{"formula": "In₄Ge₂O₈(OH)F₃", "sg": "Pc", "xc": "HSE06", "computed smallest direct band-gap energy Eg,dir [eV]": 3.98}